Calculated properties

1. RbGa$_3$ intermetallic [I-4m2]: r2SCAN C$_V$,m at 50 K 45.6 J/(mol K), C$_V$,m at 100 K 76.0 J/(mol K), C$_V$,m at 200 K 92.4 J/(mol K), C$_V$,m at 298 K 96.4 J/(mol K), C$_V$,m at 600 K 98.8 J/(mol K), C$_V$,m at 1000 K 99.6 J/(mol K)
2. chalcopyrite copper aluminium disulphide (CuAlS2): r2SCAN C$_V$,m at 50 K 20.4 J/(mol K), C$_V$,m at 100 K 44.8 J/(mol K), C$_V$,m at 200 K 74.4 J/(mol K), C$_V$,m at 298 K 86.0 J/(mol K), C$_V$,m at 600 K 96.0 J/(mol K), C$_V$,m at 1000 K 98.4 J/(mol K)